Computed values

According to r²SCAN, WMoC (P21/c) has a volumetric mass density of 13.00 g/cm³, an E_hull (compound itself excluded from the hull) of 44 meV/atom, an E_coh of 7.15 eV/atom and a density of states at the Fermi level of 0.50 per eV per atom.
According to r²SCAN+rVV10, amorphous TiO2–Nb2O5–HfO2 (67.5 mol% TiO2, 25 mol% Nb2O5, 7.5 mol% HfO2) (remark: a learned potential made the glass) has a specific mass of 4.55 g/cm³.
At the r²SCAN level, Cu2BeSiS4 (I-42m) shows an in-plane (ab) electron effective mass of 0.41 mₑ and an electron effective mass along c of 2.3 mₑ.
According to r²SCAN + SOC, CaCo5Zn7 (Imm2) has a magnetocrystalline anisotropy constant of 1.20 MJ/m³, a magnetocrystalline anisotropy (MCA) of 0.27 meV per magnetic atom, an anisotropy field of 6.6 T, a κ (magnetic hardness) of 2.70, an upper bound on (BH)_max of 41 kJ/m³ and a spin part of the magnetisation of 0.46 T.
At the optB88-vdW level, HfMo4Se9Te (P3m1) shows an electronic density of states near the Fermi level (within about 0.4 eV) of 0.697 states/eV per atom.
At the r²SCAN+rVV10 level, PbGa2Te2Se2 (Cccm) shows a calculated energy band gap of 1.42 eV.
At the r²SCAN+U level, TiV2O5 (Cc) shows a ΔEf of -2.82 eV/atom.
At the r²SCAN level, Zr4Ru5Al (P4/mmm) shows an average imaginary part of the interband relative permittivity (800–2500 nm) of 22.
According to r²SCAN, Ca2Ir2Cu (Immm) has a density of states at the Fermi level with spin-orbit coupling of 0.37 per eV per atom and a cohesive energy including spin-orbit coupling of 4.57 eV/atom.
According to r²SCAN+rVV10, amorphous Si29.1Zr6O54.5N10.4 (remark: a learned potential made the glass; this method failed its lab check; its conductivities tend to be low) has a κAF at 600 K of 0.998 W m-1 K-1.
At the r²SCAN level, the (100) surface of UPt4Au (F-43m) (ending in half a plane of U over 2 Pt) shows a local moment on the uranium atoms nearest the surface of 1.97 Bohr magnetons.
At the r²SCAN level, YAl(BO3)2 (P63/m) shows a ΔEf of -3.15 eV/atom.
At the Boltzmann equation in r²SCAN level, La2Sc2Ga2O (I4/mmm) shows a ratio of coherence conductivity κc to total lattice thermal conductivity κL at 300 K (BTE with the r2SCAN functional) of 0.69 % and an average phonon linewidth-to-frequency ratio at 300 K from the Boltzmann transport equation with r2SCAN of 0.93 %.
According to r²SCAN0, Sc8RuSi7O28 (Cm) has a volumetric mass density of 3.61 g/cm³ and an E_hull (compound itself excluded from the hull) of 51 meV/atom.
At the r²SCAN level, LaIrPdSn2 (P4/nmm) shows an electric field gradient (EFG) Vzz at lanthanum nuclei of 6.67 ×10²¹ V/m², an asymmetry parameter of the electric field gradient at La of 0.00, a modulus of the lanthanum nuclear quadrupole coupling e²Qq/h of 33.2 MHz, a position of the highest-frequency peak in the lanthanum NQR spectrum of 7.12 MHz, an electric field gradient (EFG) Vzz at palladium nuclei of 4.28 ×10²¹ V/m² and an asymmetry parameter of the electric field gradient at Pd of 0.00.
At the GGA-PBEsol level, CuAg2Sn (I4/mmm) shows a bulk elastic modulus of 107 GPa.
At the r²SCAN level, Mg4HgS5 (R3m) (remark: without LO-TO splitting) shows a highest phonon wavenumber at q = 0 (without LO–TO splitting) of 406 1/cm.
At the r²SCAN level, HfZr4Co5 (P4/mmm) shows a Hf spin moment magnitude (with SOC) of 0.20 Bohr magnetons, a Zr spin moment magnitude (with SOC) of 0.22 Bohr magnetons, a Co spin moment magnitude (with SOC) of 1.49 Bohr magnetons and a spin contribution to the total magnetic moment with SOC of 4.85 μB per formula unit.
According to r²SCAN+rVV10 with HSE06 band edges, P4mm BaTiO3(110) on P21/m HfS3(001) has a barrier height for holes going from BaTiO3 to HfS3 of -0.15 eV and a barrier height for electrons going from HfS3 to BaTiO3 of 1.20 eV.
According to r²SCAN+rVV10, CuSbTe3 (P21/m) has a ρ × λ (worst axis) of 83.8 ×10⁻¹⁶ Ω m².
At the PET-OMat-S+D3(BJ) (machine-learned potential) level, AgC4N3 (Ima2) shows a volume per atom of 15.5 A^3/atom.
According to r²SCAN+U, Ba2YFeO5 (Cmc21) has an O 2p orbital occupancy per atom of 5.2 and an occupied O 2p band center relative to the valence band maximum of -1.43 eV.
At the r²SCAN level, TiV8 (I4/mmm) shows a 3d-projected local density of states at the Fermi level per eV per titanium atom of 0.85 and a 3d-projected local density of states at the Fermi level per eV per vanadium atom of 0.99.
According to r²SCAN+rVV10, Mo2N (001) (I41/amd) on a BaCl2 (100) (Pnma) substrate has a shortest interatomic distance across the interface of 2.57 angstrom and an interface dipole of 0.200 eV.
At the r²SCAN+rVV10 with HSE06 band edges level, Ge substituting for As (Ge_As) in As2SeS2 (P21/c) (4e site (0.29, 0.67, 0.98)) shows a zero-phonon line for electron capture in charge state 0 of 1.07 eV, a Franck-Condon shift dFC for capture of an electron by a center of charge 0 of 0.35 eV, an avg. phonon energy (e⁻ capture at q = 0) of 30 meV, a lower bound on the Huang–Rhys factor S for electron capture in charge state 0 of 11.8, a classical CC-diagram barrier to nonradiative electron trapping by a defect of charge 0 of 0.37 eV and a peak emission energy Eem for electron capture at charge 0 (if radiative) of 0.72 eV.
At the r²SCAN+rVV10 shifted to the HSE06 gap level, C10H18BaN2O18 (C2/m) shows a principal refractive index at 589 nm (axis close to the bc-plane normal) of 1.49, a principal index of refraction at λ = 589 nm with vibration direction 3° from c of 1.62 and an index of refraction for b-polarized light (589 nm) of 1.73.
At the r²SCAN with HSE06 band edges level, a Ra-on-In antisite (Ra_In) in Ra2In2O5 (Ima2) (site 4b, x/a = 0.25, y/b = 0.56, z/c = 0.02) (remark: further charges may be stable) shows an E(0/−1) - E_VBM of 1.19 eV and an E_CBM - E(0/−1) of 0.70 eV.
At the r²SCAN+rVV10 level, CdAs2 (211) (I4122) (outermost layer a half-occupied layer of Cd, subsurface As) shows an average surface energy of 0.78 J/m² and a mean surface stress (fxx + fyy)/2 (tension positive) of 0.4 N/m.
According to rVV10, SnGe5P6 (Cm) (under 1.5 GPa) has a softest optical mode frequency at q = 0 (negative if unstable) of 61.44 1/cm.
At the r²SCAN level, TiRhPdCu (Pmmm) shows a bulk elastic modulus of 204 GPa.
According to r²SCAN+D3(BJ)-ATM, RbHS (P21/m) ((010) in-plane biaxial strain of +0.75%) has a volume per atom of 26.1 A^3/atom.
According to r²SCAN+U, Sr15Cu8SnIr8O48 (P1) (remark: the magnetic order is undecided) has a maximum on-site magnetic moment of 1.12 Bohr magnetons, a magnetic polarization J of 0.12 T and an energy advantage of parallel spin alignment over the best alternative arrangement of -7 meV per magnetic atom.